delafossite YCuO2 [R-3m, no. 166]; r²SCAN; conventional cell volume (hexagonal axes): 183.7 Å³; number of formula units Z: 3; volume per atom: 15.31 Å³
Ca3AlO [Pm-3m]; r²SCAN; conventional cell volume (5 atoms): 112.8 Å³
PtAl7 [P2/m, no. 10]; SCAN; conventional cell volume: 122.3 Å³; number of atoms in the cell: 8
C15 TaV2 [Fd-3m]; PW91; conventional cell volume: 364.3 Å³; number of atoms in the cell: 24
calcite-type AlBO3 [R-3c]; GGA-PBE; conventional cell volume (hexagonal axes): 244.2 Å³; number of formula units Z: 6
Mn3Ge [Pm-3m, no. 221]; r²SCAN (remark: doubtful); conventional cell volume (4 atoms): 54.29 Å³
Sr5(BO3)3Cl [C2221, no. 20]; r²SCAN; conventional cell volume (Z = 4): 1057 Å³; volume per atom: 14.68 Å³
C4H8AgNO4S2 [P21/c, no. 14]; r2SCAN+rVV10; conventional cell volume: 804.8 Å³; number of atoms in the cell: 80
C4H8N2S2 [C2/c, no. 15]; rVV10; conventional cell volume: 598.7 Å³; number of formula units Z: 4
InAl3Sb2As2 [Amm2, no. 38]; GGA-PBEsol; conventional cell volume: 435.8 Å³; number of formula units Z: 2; volume per atom: 27.24 Å³
MgLaNi2Ga2 [P-3m1]; vdW-DF-C09; conventional cell volume: 106.1 Å³; number of formula units Z: 1
Cs3TiCl4F2 [I4/mmm, no. 139]; GGA-PBE; conventional cell volume (Z = 2): 649.6 Å³; volume per atom: 32.48 Å³